Calculated properties

Q: What does r2SCAN give for the (100) surface of Fe9Ga (P4/m)?
A: The surface energy σ is 2.28 J/m2.

Task: estimate the r2SCAN+rVV10 result for NbV2Se2S4 (P3m1).
Answer: Nb local moment 0.48 μB

Task: estimate the LDA result for BaNiSe2O8 (R-3).
Answer: max. atomic spin moment ms 1.546 μB

Q: What does r2SCAN give for HfFeNiAl (F-43m)?
A: The reflectance (λ = 450 nm) is 40 %, the reflectance (λ = 550 nm) is 45 %, the reflectance (λ = 633 nm) is 50 % and the reflectance (λ = 650 nm) is 50 %.

Q: What does r2SCAN shifted to the HSE06 gap give for CaYCuS3 (Pnma)?
A: The calculated E_onset − Eg is 0.58 eV, the direct-transition absorption onset at α = 10 × 10⁴ cm⁻¹ is 3.95 eV, the α at 589 nm (direct transitions only) is 0.00 per μm and the ideal solar cell efficiency for a 0.5 μm thick absorber with direct absorption only is 7.0 %.

Q: What does r2SCAN give for the neutral point defect Va_{Ti} (6-fold site) in Ti4SnN2O (P-6m2) (32-atom cell)?
A: The electronic DOS in a window of about ±0.4 eV centered on the Fermi energy is 0.518 states/eV per atom.

Task: estimate the a calculation of effective masses (r2SCAN on HSE06's structure, without spin-orbit coupling) result for Y2(CN2)3 (R-3c).
Answer: magnitude of the exchange splitting of the conduction band edge 0.00 eV, CB to CB+1 separation ΔE at the CBM k-point 0.25 eV, smallest energy separation to the next band among states near the valence band maximum 0.00 eV, smallest principal effective mass of holes 2.13 m₀, largest principal effective mass of holes 3.75 m₀ and absolute VBM offset between spin channels 0.00 eV

Q: What does r2SCAN give for ZnAl (R-3m)?
A: The compression modulus is 90 GPa.

Task: estimate the r2SCAN result for LaMo2O7F (P2/c).
Answer: number of 5d electrons per lanthanum atom in filled states 0.9, occupied La 5d band center relative to the valence band maximum -2.81 eV, number of 4f electrons per lanthanum atom in filled states 0.2, occupied La 4f band center relative to the valence band maximum -1.97 eV, number of 4d electrons per molybdenum atom in filled states 3.4 and occupied Mo 4d band center relative to the valence band maximum -3.55 eV

Q: What does r2SCAN give for sulvanite-type copper tantalum selenide(100)?
A: The surface ionization energy is 4.69 eV.

Q: What does r2SCAN give for ZrGeF6 (Fm-3m) (remark: has imaginary modes)?
A: The static dielectric constant κ is 37.0.

Task: estimate the r2SCAN result for Ti3GaC2 MAX phase.
Answer: rms atomic displacement of titanium per Cartesian direction at 298 K 0.053 Å, rms atomic displacement of gallium per Cartesian direction at 298 K 0.095 Å and rms atomic displacement of carbon per Cartesian direction at 298 K 0.060 Å